When LiSi5BO12 (P2_1, no. 4) is calculated with r2SCAN+rVV10, the conventional cell volume (38 atoms) is 538.5 Å³.
When BaMgBiH (P3m1, no. 156) is calculated with HSE06, the unit cell volume (4 atoms) is 106.8 Å³.
When delta-MoN (P63mc) is calculated with vdW-DF-cx, the volume of the conventional unit cell (16 atoms) is 158.4 Å³.
We ran r2SCAN+U on CoSiF6 (P312) and found that its unit cell volume (Z = 1) is 84.08 Å³.
When Pb2FeSbO6 (Fm-3m, no. 225) is calculated with PET-OMat-S (machine-learned potential) (remark: not the ground state), the unit-cell volume (Z = 4) is 526.0 Å³.
When IrSnTe4 (P2/m) is calculated with rVV10, the unit cell volume (Z = 1) is 173.4 Å³ and the volume per atom is 28.91 Å³.
We ran MACE-MPA-0 (machine-learned potential) on TaNbRu2 (P4/mmm) and found that its volume of the unit cell (4 atoms) is 64.08 Å³.
When ZrCo5 (F-43m, no. 216) is calculated with HISS, the conventional cell volume is 335.7 Å³, the number of formula units Z is 4 and the volume per atom is 13.99 Å³.
When TlI (F-43m, no. 216) is calculated with PBE, the unit cell volume (8 atoms) is 501.0 Å³ and the volume per atom is 62.62 Å³.
We ran HSE06+D3 on Ca2Al2Se5 (P-3m1, no. 164) and found that its unit cell volume is 234.0 Å³ and its number of formula units Z is 1.
When WO3 (Cc) is calculated with r2SCAN, the conventional cell volume (Z = 8) is 540.2 Å³ and the volume per atom is 16.88 Å³.
We ran LDA on In2AlGaO6 (Cm, no. 8) and found that its unit cell volume is 220.3 Å³ and its number of formula units Z is 2.
We ran PBEsol on CaY2Co2 (R-3m, no. 166) and found that its unit cell volume (hexagonal axes) is 381.4 Å³, its number of atoms in the cell is 15 and its volume per atom is 25.43 Å³.
We ran MACE-MPA-0 (machine-learned potential) on InGeI3 (Cmcm, no. 63) and found that its volume of the unit cell is 755.3 Å³ and its number of atoms in the cell is 20.
We ran r2SCAN on Ca3Rh3Zn8 (Immm) and found that its unit cell volume (28 atoms) is 501.2 Å³.
When Ti5Rh8Ga3 (Cm, no. 8) is calculated with r2SCAN, the cell volume V (32 atoms) is 455.4 Å³ and the volume per atom is 14.23 Å³.
When In2Ga3N3As2 (R3m) is calculated with rev-vdW-DF2, the unit cell volume (hexagonal axes) is 514.1 Å³, the number of atoms in the cell is 30 and the volume per atom is 17.14 Å³.
When Mg4Sn2STe5 (P3m1, no. 156) is calculated with LDA, the cell volume (12 atoms) is 313.9 Å³ and the volume per atom is 26.16 Å³.
When Mn5Al8 (I-43m, no. 217) is calculated with r2SCAN, the unit cell volume is 738.4 Å³, the number of atoms in the cell is 52 and the volume per atom is 14.20 Å³.
When RuMo2Te4 (P-1, no. 2) is calculated with r2SCAN+rVV10, the unit cell volume (Z = 2) is 352.7 Å³ and the volume per atom is 25.19 Å³.
When Co3Pt4Sb (P4/mmm, no. 123) is calculated with r2SCAN, the unit cell volume is 115.6 Å³ and the number of atoms in the cell is 8.
We ran r2SCAN+D3(BJ) on Mo2S3Te (Cm) and found that its conventional cell volume is 477.2 Å³ and its number of atoms in the cell is 24.
When Cs2AuAlH6 (Cm, no. 8) is calculated with PET-OMat-S (machine-learned potential), the unit cell volume (Z = 2) is 447.2 Å³.
We ran LDA on 2H-VS2 (remark: doubtful) and found that its unit cell volume is 95.32 Å³ and its number of atoms in the cell is 6.
We ran r2SCAN on TaPd5 (Cmmm, no. 65) and found that its volume of the unit cell is 182.0 Å³, its number of formula units Z is 2 and its volume per atom is 15.17 Å³.
When CdHf3N4 (Pm-3m, no. 221) is calculated with r2SCAN, the volume of the conventional unit cell is 95.68 Å³ and the number of formula units Z is 1.
When Al2W3O12 (R32, no. 155) is calculated with PBE, the cell volume (hexagonal axes, 51 atoms) is 804.8 Å³.
When Sr2CaO3 (P-3m1) is calculated with revPBE+D3, the volume of the unit cell is 97.04 Å³ and the number of formula units Z is 1.
We ran SCAN on CsCl-type ScAg and found that its volume of the conventional unit cell is 39.24 Å³ and its number of formula units Z is 1.
When COS (R3m, no. 160) is calculated with vdW-DF3-opt1, the volume of the conventional unit cell (hexagonal axes) is 175.6 Å³ and the number of formula units Z is 3.
We ran r2SCAN on Ti2Mn5AlB2 (P4/mbm) and found that its cell volume V is 232.4 Å³ and its number of atoms in the cell is 20.
We ran HSE06 on Ag4Zn2Ga (Cmmm, no. 65) and found that its unit cell volume (14 atoms) is 246.8 Å³.